DFT results

SnNaI3 in Imm2, orthorhombic
functional: HSE06
calculated band gap Eg: 1.97 eV

chalcopyrite-type LiPN2, uniaxial strain ε = +2% along [100]
functional: GW (G0W0@PBEsol)
calculated band gap Eg: 5.37 eV